1. tetragonal Pb4HgS5 (I4, No. 79): MACE-MPA-0 (machine-learned potential) cell volume V 525.8 Å³, number of formula units Z 2
2. monoclinic Li3Ni4Al3O10 (Pm, No. 6): r2SCAN+U cell volume V 347.2 Å³, number of formula units Z 2